First-principles data

SiSeS (space group P2/m); HSE12s (remark: doubtful: it includes the strain energy of another functional's geometry); ΔH$_{mix}$ relative to SiS$_{2}$ (P-3m1) and SiSe$_{2}$ (P-3m1): 15.83 meV atom⁻¹